Q: What does r²SCAN+rVV10 give for TeF4 in P212121?
A: The unit-cell volume (Z = 4) is 283.0 Å³.

Task: estimate the GGA-PBEsol result for Pb4SnS5 in R-3m.
Answer: volume of the conventional unit cell (hexagonal axes, Z = 3) 759.0 Å³ and volume per atom 25.30 Å³

Task: estimate the r2SCAN meta-GGA result for Fe2Pd6CuAg in Cm.
Answer: volume of the conventional unit cell (Z = 2) 288.3 Å³

Q: What does PET-OMat-S (machine-learned potential) give for Cu2SiSe3 in Cc?
A: The cell volume is 510.8 Å³ and the number of atoms in the cell is 24.

Task: estimate the r²SCAN+U result for CaFe5(O2)(PO4)5 in P-1.
Answer: conventional cell volume 761.6 Å³ and number of formula units Z 2

Q: What does GGA-PBE give for AlBP2 in C2/m?
A: The unit cell volume (Z = 4) is 236.0 Å³.

Q: What does GFN1-xTB (tight binding) give for InGa3P4 in P3m1?
A: The unit-cell volume (8 atoms) is 185.3 Å³.

Task: estimate the DFT-LDA result for Ca3Ag in Pm-3m.
Answer: unit cell volume (Z = 1) 116.9 Å³ and volume per atom 29.22 Å³

Task: estimate the BEEF-vdW result for Ni3AgAu2In6 in R-3.
Answer: unit cell volume (hexagonal axes, 36 atoms) 763.6 Å³

Task: estimate the r2SCAN meta-GGA result for BeTa4N5 in R3m.
Answer: unit-cell volume (hexagonal axes, 30 atoms) 307.2 Å³

Task: estimate the GGA-PBE result for cubic GdAlO3.
Answer: volume of the unit cell (5 atoms) 52.19 Å³ and volume per atom 10.44 Å³

Task: estimate the r²SCAN+rVV10 result for C26H24Br2CoN4O8 in P-1.
Answer: conventional cell volume 670.1 Å³, number of formula units Z 1 and volume per atom 10.31 Å³

Q: What does r2SCAN meta-GGA give for Mn2Ga5 in P4/mbm?
A: The volume of the unit cell (Z = 2) is 207.9 Å³.

Task: estimate the r2SCAN meta-GGA result for Na2CaPd2O6 in C2/m.
Answer: volume of the unit cell (22 atoms) 276.8 Å³

Task: estimate the revTPSS result for Tl4Nb2S11 in P-1.
Answer: cell volume V (Z = 2) 895.6 Å³

Q: What does r2SCAN meta-GGA give for Mg4In5Ga in P-1?
A: The cell volume V is 225.9 Å³ and the number of formula units Z is 1.